CaSr₂P₄ (space group Fdd2) | the learned potential PET-MAD (at r2SCAN's structures) | MLIP formation energy -1.133 eV atom⁻¹ | MLIP energy relative to the mixture of competing phases of other compositions 14 meV per atom | residual pressure from a machine-learned potential at the DFT-optimized cell 0.1 GPa